Computed values

[SCAN] NaGeTaO5 (No. 15): unit cell volume (32 atoms) = 406.7 Å³
[LDA] indium gallium nitride InGa2N3 (No. 186): volume of the unit cell (12 atoms) = 150.3 Å³, volume per atom = 12.53 Å³
[r2SCAN] Sc6Zn2CS (No. 12): cell volume V (Z = 2) = 380.9 Å³
[r2SCAN] Sr2Ca3Sn4 (P21/c): volume of the conventional unit cell = 590.0 Å³, number of atoms in the cell = 18, volume per atom = 32.78 Å³
[PBEsol] lithium beryllium arsenide LiBeAs (No. 129): unit cell volume = 85.86 Å³, number of atoms in the cell = 6
[PET-MAD-S 1.6 (machine-learned potential)] titanium germanide TiGe (No. 194): cell volume V (Z = 2) = 87.03 Å³
[r2SCAN] iridium palladium zinc germanide IrPd4ZnGe (No. 123): unit cell volume = 107.2 Å³, number of formula units Z = 1, volume per atom = 15.31 Å³
[PET-OMat-S+D3(BJ) (machine-learned potential)] ordered In0.5Ga0.5As (No. 26): cell volume V = 205.2 Å³, number of atoms in the cell = 8
[r2SCAN] strontium molybdenum silver oxide Sr2MoAgO6 (No. 12): unit cell volume = 269.9 Å³, number of atoms in the cell = 20
[PBE] Mg2InGaAl2O8 (No. 6): unit cell volume = 153.5 Å³, number of atoms in the cell = 14
[PBEsol] cubic SrF2 (No. 225): cell volume V (12 atoms) = 191.8 Å³
[PET-OMat-S (machine-learned potential)] rock-salt NiO (remark: not the ground state): unit-cell volume (Z = 4) = 75.43 Å³, volume per atom = 9.429 Å³
[PET-OMAD-S (machine-learned potential)] Hg5S4Te (No. 119): unit cell volume = 540.7 Å³, number of formula units Z = 2
[r2SCANh] silver sulfide Ag2S (No. 63): unit-cell volume (12 atoms) = 247.2 Å³
[r2SCAN] HfGeO4 (Cmmm): unit cell volume (Z = 2) = 130.8 Å³, volume per atom = 10.90 Å³
[B3LYP] KNaMg2Bi2 intermetallic (No. 99): cell volume V = 195.6 Å³, number of formula units Z = 1
[r2SCAN] hafnium titanium carbide Hf2TiC2 (No. 12): volume of the unit cell = 280.4 Å³, number of formula units Z = 4, volume per atom = 14.02 Å³
[RPBE] NaB3O5 (No. 14): cell volume V = 1314 Å³, number of formula units Z = 12
[r2SCAN] promethium aluminum oxide PmAlO3 (No. 167): cell volume (hexagonal axes, 30 atoms) = 314.1 Å³, volume per atom = 10.47 Å³
[r2SCAN] calcium magnesium zirconium oxide CaMgZr2O6 (No. 31): unit-cell volume = 244.0 Å³, number of atoms in the cell = 20, volume per atom = 12.20 Å³
[PBE] rubidium magnesium zinc phosphide Rb2MgZnP2 (No. 59): unit-cell volume = 345.0 Å³, number of formula units Z = 2
[r2SCAN+rVV10] Cd7S6Cl2 (No. 115): unit cell volume (15 atoms) = 382.2 Å³, volume per atom = 25.48 Å³
[PET-MAD-S 1.6 (machine-learned potential)] Sc6GeTe4S (No. 12): conventional cell volume = 564.0 Å³, number of formula units Z = 2
[r2SCAN] calcium copper germanide Ca2CuGe (No. 11): cell volume V (Z = 2) = 195.3 Å³